Calculated properties

compound  space group  theory  remark  minimum optical phonon frequency ω_min at the Γ point (imaginary modes negative) [cm^-1]
BaMn₂PBi  #107  MACE-MPA-0 (machine-learned potential)  not the ground state  85.94